Calculated properties

formula & space group & theory & modulus of elasticity in shear [GPa] & Young's modulus [GPa] & Poisson ratio (ν) & ρ [g/cm³] & bulk modulus (K) [GPa] & universal elastic anisotropy (A_U) \\
\hline
CaMg4S5 & C2/m & r2SCAN & 51.1 & 125 & 0.22 & 2.64 & 74.2 & 0.00 \\